Computed values

Task: estimate the r2SCAN result for Ca2AlGe2 (C2/m).
Answer: solar-weighted absorptance of an optically thick sample 53 %, visible light transmittance of a 10 nm film 23 %, energy width ΔE of the hyperbolic window 0.00 eV and mean imaginary part of the interband dielectric function from 800 to 2500 nm 20

Q: What does r2SCAN give for K2HfSi3O9·H2O (P212121)?
A: The magnetic moment per atom is 0.00 μB/atom.

Q: What does r2SCAN give for Pd6Au2Zn (C2/m)?
A: The reflectivity (450 nm) is 57 %, the reflectivity (550 nm) is 62 %, the reflectivity (633 nm) is 66 % and the reflectivity (650 nm) is 66 %.

Q: What does HSE06 give for the Se self-interstitial in AsCsSe2 (Pbca) (remark: further charges may be stable)?
A: The (0/2-) transition level above the valence band is 1.53 eV and the (0/2-) transition level below the conduction band is 0.47 eV.